formula & space group & case & theory & remark & result \\
\hline
In2Ni3Se2 shandite & - & neutral Ni vacancy defect, Ni-rich & r²SCAN & - & unrelaxed formation energy E_f 0.74 eV; change in total magnetic moment 0.0 μB \\
CaZnSi3O8 & P-1 & neutral Si vacancy, site 2i at 0.37 0.72 0.22, Si-rich & r²SCAN & - & unrelaxed formation energy E_f 15.94 eV; change in total magnetic moment 2 μB \\
rhombohedral RhCaBa3O6 & R-3c & neutral Ca vacancy defect, Ca-rich & r²SCAN & - & unrelaxed formation energy E_f 7.94 eV; change in total magnetic moment 2 μB \\
cubic AlGa3Sb4 & P-43m & neutral Al vacancy defect, Al-rich & r²SCAN+rVV10 & - & unrelaxed formation energy E_f 2.96 eV \\
monoclinic Y5Ge2O12 & C2/m & neutral Y vacancy defect, site 4i at 0.31 0 0.66, Y-rich & r²SCAN & - & unrelaxed formation energy E_f 15.53 eV \\
simple cubic barium bismuth oxide & - & neutral Ba vacancy defect, Ba-rich & r²SCAN & Another defect let the crystal relax to a form that is 4 meV per atom lower, so the crystal may be unstable, though in a metal so small a gain may come from the sampling of k-points & unrelaxed formation energy E_f 7.24 eV \\
trigonal ScAgP2S6 & P-31c & neutral Sc vacancy defect, Sc-rich & r²SCAN+rVV10 & - & unrelaxed formation energy E_f 8.33 eV \\
AgInSeS & Cc & neutral S vacancy, S-rich & r²SCAN+rVV10 & - & unrelaxed formation energy E_f 3.28 eV; change in total magnetic moment 0.0 μB \\
triclinic C2H5KN3O4PS & P-1 & neutral H vacancy defect, site 2i at 0.46 0.91 0.88, H-rich & r²SCAN+rVV10 & - & unrelaxed formation energy E_f 3.26 eV; change in total magnetic moment 1 μB \\
orthorhombic Cu2BaSe2 & - & neutral Se vacancy defect, site 4c at 0.34 0.25 0.46, Se-rich & r²SCAN & ends as Cu on Se's site beside a vacancy of Cu & unrelaxed formation energy E_f 4.33 eV; change in total magnetic moment 0.0 μB \\